Simulation summary

Al5 La1 Ni1 (No. 123) was studied in r²SCAN, where its mean Bader basin volume (La) equals 21.5 Å³, its mean Bader basin volume (Ni) equals 27.6 Å³ and its mean Bader basin volume (Al) equals 16.1 Å³. Within r²SCAN, Fe5 Ir6 W1 (No. 71) is found to have a mean Bader basin volume (W) of 12.5 Å³, a mean Bader basin volume (Fe) of 9.5 Å³ and a mean Bader basin volume (Ir) of 17.1 Å³. N5 Na3 Si3 (No. 2) was studied in r²SCAN, where its mean Bader basin volume (Na) equals 8.5 Å³, its mean Bader basin volume (Si) equals 3.5 Å³ and its mean Bader basin volume (N) equals 18.9 Å³. Within r²SCAN, SrCa (P4/nmm) is found to have a mean Bader basin volume (Sr) of 44.2 Å³. Within r²SCAN, VW2Mo5 (I4/mmm) is found to have a mean Bader basin volume (V) of 10.7 Å³, a mean Bader basin volume (W) of 16.9 Å³ and a mean Bader basin volume (Mo) of 15.8 Å³. N1 O1 P1 (No. 1) was studied in r²SCAN, where its mean Bader basin volume (P) equals 3.1 Å³, its mean Bader basin volume (O) equals 15.1 Å³ and its mean Bader basin volume (N) equals 19.2 Å³. Within r²SCAN, Nb1 Pt12 Y3 (No. 123) is found to have a mean Bader basin volume (Y) of 12.2 Å³, a mean Bader basin volume (Nb) of 11.6 Å³ and a mean Bader basin volume (Pt) of 18.4 Å³. Within r2SCAN+rVV10, Ba1 La1 Sb2 Se6 (No. 14) is found to have a mean Bader basin volume (Ba) of 27.0 Å³, a mean Bader basin volume (La) of 21.2 Å³, a mean Bader basin volume (Sb) of 24.2 Å³ and a mean Bader basin volume (Se) of 31.2 Å³. Bi1 Ni1 Pt1 (No. 164) was studied in r2SCAN+rVV10, where its mean Bader basin volume (Ni) equals 10.8 Å³, its mean Bader basin volume (Pt) equals 20.4 Å³ and its mean Bader basin volume (Bi) equals 27.5 Å³. Within r2SCAN+rVV10, RbNaPdSb2 (Cmcm) is found to have a mean Bader basin volume (Rb) of 31.9 Å³, a mean Bader basin volume (Na) of 10.5 Å³, a mean Bader basin volume (Pd) of 23.2 Å³ and a mean Bader basin volume (Sb) of 42.1 Å³. Within r²SCAN, LaNiC (P42/mmc) is found to have a mean Bader basin volume (La) of 20.9 Å³, a mean Bader basin volume (Ni) of 17.5 Å³ and a mean Bader basin volume (C) of 13.5 Å³. Within r²SCAN, Ta2S3 (P21/m) is found to have a mean Bader basin volume (Ta) of 13.2 Å³ and a mean Bader basin volume (S) of 21.0 Å³.